Simulation summary

Compound & Method & Valence offset (film less substrate) [eV] & Conduction offset (film less substrate) [eV] \\
\hline
Pnma GeSe(100) on Pnma MgB4(100) & r2SCAN+rVV10 with HSE06 band edges & -1.35 & -0.69 \\
P213 ZrOS(100) on C2/c Ba2ZnO3(001) & r2SCAN+rVV10 with HSE06 band edges & 0.73 & -0.26 \\
film of orthorhombic TaVO$_{5}$ (100) on cubic MnS (100) & r2SCAN+rVV10 with HSE06 band edges & -3.10 & -2.42 \\
film of monoclinic HfSe$_{3}$ (101) on tetragonal Cu$_{2}$CdGeTe$_{4}$ (103) & r2SCAN+rVV10 with HSE06 band edges & -0.406 & -0.104 \\